According to r2SCAN meta-GGA, Sc2RhAl3 [R-3m] has an Im ε_inter at ħω = 3 eV of 9.6 and an Im ε_inter at ħω = 5 eV of 8.3.

According to EAM (force field), AlPd₇ [Fm3̄m] has an arithmetic mean of the Voigt and Reuss shear moduli of 45.72 GPa, a VRH-averaged elastic modulus E of 126.0 GPa, a C11 of 209.0 GPa, a C12 of 154.4 GPa, a C44 of 64.61 GPa and a Hill-averaged Poisson ratio of 0.378.

At the r2SCAN+U level, RhCrSbO₆ [P4₂nm] shows a Cr-site μ_spin magnitude (incl. SOC) of 2.30 μ_B, a Rh-site μ_spin magnitude (incl. SOC) of 0.39 μ_B and a total spin moment M_spin with spin–orbit coupling (SOC) of 2.00 μB per formula unit.

According to HSE06 + SOC, electrons in ZrRh3B [Pm-3m] has a Seebeck coefficient (1e+18 cm⁻³ doping, 300 K) of -11 μV K⁻¹, a Seebeck coefficient (1e+19 cm⁻³ doping, 300 K) of -12 μV K⁻¹, a Seebeck coefficient (1e+20 cm⁻³ doping, 300 K) of -15 μV K⁻¹ and a Seebeck coefficient (1e+21 cm⁻³ doping, 300 K) of -17 μV K⁻¹.

At the DFT (PBEsol) level, Rb₂GeBr₄ [I4/mmm] (in the unit cell of Cs₂GeBr₄) shows a ⟨dNN⟩ of 2.998 Å and a mean bond length between the Rb site and its 9 nearest neighbours of 3.762 Å.

According to HSE06 hybrid DFT, the (10-10) surface of La3CuSnS7 [P63] (ending in S over S and La, from the bulk band edges) has a surface ionization potential (IP) of 6.12 eV.

According to DFT (PBEsol), PtCaH₄ [Immm] has an E_form of -0.53 eV per atom.

According to HSE06 hybrid DFT, the AlCu₂Ca(101̄0) surface [R3̄m] (12.1 Å thick film) has a work function φ of 3.58 eV.

According to r2SCAN meta-GGA, Sc₄CBi₂N [P3̄m1] has a reflectivity for light of wavelength 450 nm of 48 %, a reflectivity for light of wavelength 550 nm of 50 %, a reflectivity for light of wavelength 633 nm of 57 % and a reflectivity for light of wavelength 650 nm of 57 %.

According to DFT (PBEsol), VW [P-3m1] (3 + 3 superlattice) has a N(E) within ~0.4 eV of EF of 0.901 states/eV per atom, a Drude ħω_p (rms average over x, y and z) of 6.906 eV, an ab-plane unscreened plasma frequency of 7.193 eV, a Drude ħω_p (c-axis component) of 6.292 eV, a product of resistivity and electron mean free path, averaged over directions of 6.391 10⁻¹⁶ Ω m² and an in-plane ρ0 × λ (⊥ c) of 5.819 10⁻¹⁶ Ω m².

According to r2SCAN+U+rVV10, VInKCl₆ [P3̄1c] has an average QTAIM atomic volume of K of 21.6 Å³, an average QTAIM atomic volume of In of 13.7 Å³, an average QTAIM atomic volume of V of 11.3 Å³ and an average QTAIM atomic volume of Cl of 32.3 Å³.

According to r2SCAN meta-GGA, AuCoS₂ [P2/c] has a calculated E_gap of 0.17 eV.

At the r2SCAN with HSE06 band edges level, VPd₂ on α-Ga₂O₃(0001) (remark: this method failed its lab check) shows a ΦBn of 0.62 eV and a ΦBp of 4.00 eV.

At the r2SCAN meta-GGA level, Cd₂HgPt₃ [Cmcm] shows a density of 16.26 g/cm^3, an atomization energy per atom of 3.55 eV per atom and a Fermi-level density of states of 0.25 per eV per atom.

At the r2SCAN+U level, MnVO₄·H₂O [C2/c] shows a mh* at 8° from [101] of 3.1 m_0, a hole effective mass along b of 4.8 m_0 and a mh* at 13° from [101̄] of 14 m_0.

According to HSE06 hybrid DFT, a native O interstitial in barytocalcite BaCaC₂O₆ (remark: further charges may be stable) has a transition level (0/-2) above Ev of 2.43 eV and a transition level (0/-2) below Ec of 4.29 eV.

At the r2SCAN meta-GGA level, NaK₃Cs₂H₄Cl₂ [C2] shows a calculated minimum direct energy gap of 2.886 eV.

According to r2SCAN meta-GGA, ZnAu [P2/m] has a plasma frequency of 9.10 eV, an rms electron group velocity at EF of 14.8 ×10⁵ m/s, a resistivity–mean free path product (ρλ) of 8.98 ×10⁻¹⁶ Ω m², a min. plasma freq. of 8.94 eV, a Drude plasma energy (maximum over directions) of 9.33 eV and a product of resistivity and electron mean free path along the most favourable axis of 8.65 ×10⁻¹⁶ Ω m².

At the OFR2 level, TaCu3 [Pm-3m] shows a mean atomic volume of 13.3 A^3/atom.

At the r2SCAN meta-GGA level, Sn₅Sc₃ [Fddd] shows a bandwidth of hyperbolic dispersion of 0.00 eV and an average imaginary part of the interband relative permittivity (800–2500 nm) of 46.

According to r2SCAN meta-GGA, VLiK₂O₄ [C2/m] (temp. 300 K) has a third-order anharmonic force in classically sampled thermal configurations as a percent of the harmonic force of 18.

According to r2SCAN meta-GGA, La5Rh2Ga [I4/mcm] has a 5d orbital population per La atom (occupied states) of 2.1, a DOS-weighted average of E − EF over occupied La 5d states of -1.76 eV, a 4f orbital population per La atom (occupied states) of 0.2, a DOS-weighted average of E − EF over occupied La 4f states of -1.51 eV, a 4d orbital population per Rh atom (occupied states) of 8.3 and a DOS-weighted average of E − EF over occupied Rh 4d states of -2.57 eV.

At the r2SCAN meta-GGA level, LiTeF₅ [Cc] shows a minimum lithium–fluorine bond distance d_min of 1.85 Å and a minimum tellurium–fluorine bond distance d_min of 1.87 Å.

According to r2SCAN meta-GGA, the Al₉AgP₄Se₈(001) surface [C2] has a surface ionization potential (IP) of 5.56 eV.